DFT results

crystal; symmetry; functional; remark; energy of formation [eV/atom]
Mg3Zn2S3Se2; R3m; DFT-HSE06; doubtful: it includes the strain energy of another functional's geometry; -1.28
LiTiF5; Immm; DFT-r2SCAN; -; -3.51
GeC7; Cm; RPA@r2SCAN; -; 0.67
MnFe2Co3Si6; C2/m; DFT-PBEsol; -; -0.57
CrNi2Ir; P4/nmm; DFT-r2SCAN; -; -0.06
RaPb2Br6; P-31m; r2SCAN+rVV10; -; -1.46
double perovskite Ba2ScNbO6; Fm-3m; DFT-PBEsol; -; -3.23
Ni3Ir; I4/mmm; DFT-r2SCAN; -; 0.01
Li3CrF6; C2/c; r2SCAN+U; -; -3.15
W9C; Amm2; DFT-r2SCAN; -; 0.03
InAl5As3Sb3; P3m1; DFT-r2SCAN; -; -0.38
CuIn5S4Se4; P-42m; PET-OMat-S (machine-learned potential); -; -0.51